Computed values

Q: What does r2SCAN give for the Ta6Zn7 (10-11) surface in #166?
A: The surface energy is 2.41 J/m².